DFT results

SrMn<sub>2</sub>F<sub>6</sub> in C2/m; r2SCAN+U; net magnetic moment 0.00 μB/formula unit
CeB<sub>2</sub>C<sub>2</sub> in P4/mbm; r2SCAN meta-GGA; magnetic moment 0.00 μB/formula unit